Formula & Symmetry & System & Theory & Remark & Result & experiment \\
\hline
WCaLiF$_8$ & I-4, tetragonal & - & HSE & - & calculated minimum direct band gap 3.49 eV & - \\
AgMg$_2$CaSi & I4mm, tetragonal & - & r²SCAN & - & E$_f$ -0.30 eV/atom & - \\
gold (Au) & - & - & revPBE+D3 & - & isotropic modulus of rigidity 29.0 GPa; isotropic modulus of elasticity E 82.4 GPa; isotropic transverse contraction ratio 0.420; elastic tensor component C$_{11}$ 193 GPa; elastic tensor component C$_{12}$ 161 GPa; elastic tensor component C$_{13}$ 161 GPa & shear modulus = 27 GPa (fcc), Young's modulus = 79 GPa (fcc), Poisson's ratio = 0.42 (hard drawn), C11 = 192.44 GPa (single crystal, 296.5 K), C12 = 162 GPa (fcc) \\
CuNiCoS₄ & Imma, No. 74 & - & r²SCAN & - & shortest Co–S distance 2.25 Å; shortest Cu–S distance 2.25 Å; shortest Ni–S distance 2.27 Å & - \\
vertical tin diselenide/hafnium triselenide heterostructure of monolayers & - & - & r²SCAN+rVV10 with HSE06 band edges & this method failed a lab check: barrier for holes & hole barrier from the bottom layer into the top layer 0.760 eV & - \\
C2/m Sb2AsS2(20-1) on R3m BaTiO3(11-20) & - & - & r²SCAN+rVV10 & - & work per unit area to separate the interface into two free surfaces 0.53 J/m²; d$_{min}$ (film–substrate) 2.52 Å; interfacial dipole 0.68 eV & - \\
Pb$_5$H$_2$Cl$_{12}$ & P-1, triclinic & - & r²SCAN+rVV10 & - & volume 26.1 Å³/atom & - \\
MnSrCl$_4$ & I4$_1$/a, tetragonal & - & r²SCAN+U+rVV10 & - & magnetic moment per atom 0.00 μB/atom & - \\
HgBaF$_4$ & C2/c, monoclinic & - & r²SCAN & - & electric field gradient (EFG) V$_{zz}$ at barium nuclei 1.19 ×10²¹ V/m²; η$_Q$(Ba) 0.08; modulus of the barium nuclear quadrupole coupling e²Qq/h 6.79 MHz; highest ν$_{NQR}$(Ba) 3.40 MHz & - \\
Ta$_2$As & P4/nmm, tetragonal & - & r²SCAN & - & volume 17.8 Å³/atom & - \\
ScBi$_3$O$_6$ & P2$_1$/c, monoclinic & - & r²SCAN & - & modulus of rigidity 55.2 GPa; Young's modulus E 145 GPa; Poisson's ratio σ 0.31; mass density 8.71 g/cm^3; bulk modulus −V(∂P/∂V) 127 GPa; A$_U$ 0.20 & - \\
ScTl$_2$F$_5$ & C2/c, monoclinic & - & r²SCAN & - & m*$_{DOS}$ (electrons) 0.97 m0; effective density of states at the conduction band edge at 300 K 2.4e+19 per cm³; energy separation between the two lowest conduction bands 0.36 eV; hole effective mass m$_h$* 2.3 m0; hole DOS mass m$_{dh}$ 5.0 m0; effective density of states in the valence band at 300 K 2.8e+20 per cm³ & - \\
cubic indium(III) nitride & - & substitutional magnesium on the indium site (Mg$_{\mathrm{In}}$), in equilibrium with the host's decomposition products & r²SCAN with HSE06 band edges & - & formation energy with the Fermi level at midgap 1.65 eV & - \\
RuLaNaH$_6$ & F-43m, cubic & +4.5% [001]/[110] shear strain & EV93 & - & calculated band gap E$_g$ 2.58 eV & - \\
benitoite-type BaSi$_4$O$_9$ & - & substitutional iron on the silicon site (Fe$_{\mathrm{Si}}$), Wyckoff 2c, x = 1/3, y = 2/3, z = 0, under growth conditions that most favour this defect & r²SCAN with HSE06 band edges & - & formation energy at the VBM for charge state +1 -0.02 eV; formation energy at the VBM for charge state 0 1.37 eV; formation energy at the VBM for charge state -1 3.67 eV; formation energy at the VBM for charge state -2 9.37 eV & - \\
Al$_5$WTi$_6$ & Cmmm, orthorhombic & (0 1 0) face, 18.5 Å slab & vdW-DF2 & - & DOS within ~0.2 eV of E$_F$ 1.027 states/eV per atom & - \\
In$_{26}$TlP$_{27}$ & F-43m, cubic & - & r²SCAN+rVV10 & - & E$_f$ -0.33 eV/atom & - \\
Ag$_2$Cl$_{13}$ & P-1, triclinic & - & HSE & - & magnitude of the largest Ag magnetic moment within atomic spheres 0.18 μB; magnitude of the largest Cl magnetic moment within atomic spheres 0.13 μB & - \\
Ag$_3$Zr$_2$ & P4/nmm, tetragonal & - & r²SCAN & - & E$_f$ -0.08 eV/atom & - \\
PtCo$_3$ & I4/mmm, tetragonal & uniaxial [001] strain of -3% & GGA-PBEsol & - & strain energy E$_s$ 6.345 meV atom⁻¹; tension-positive uniaxial stress -5.735 GPa & - \\
half-Heusler ZrNiSn & F-43m & interstitial H, in the growth that favours it most & r²SCAN with HSE06 band edges & - & formation energy at the VBM for charge state +1 0.61 eV; formation energy at the VBM for charge state 0 1.18 eV; formation energy at the VBM for charge state -1 2.43 eV & - \\
TaZrCrC$_3$ & Imm2, orthorhombic & (0 1 0) face, 8.9 Å slab & WC & - & work function φ 3.87 eV & - \\
Rb3Bi2Br9 & P21/c & - & r²SCAN+rVV10 shifted to the HSE06 gap & - & lowest photon energy with direct absorption coefficient α$_{dir}$ ≥ 1 μm⁻¹ 3.58 eV; calculated absorption edge offset above E$_g$ 0.03 eV; lowest photon energy with direct absorption coefficient α$_{dir}$ ≥ 10 μm⁻¹ 3.87 eV; coefficient of direct absorption for 589 nm light 0.00 per μm; ideal solar conversion efficiency of a 0.5 micron thick PV cell without phonon-assisted absorption 0.9 % & - \\
HfPdAu2 & Pmmn & - & r²SCAN & - & electric field gradient (EFG) V$_{zz}$ at hafnium nuclei 5.90 ×10²¹ V/m²; modulus of the hafnium nuclear quadrupole coupling e²Qq/h 480 MHz; highest ν$_{NQR}$(Hf) 93.1 MHz; η$_Q$(Pd) 0.99 & - \\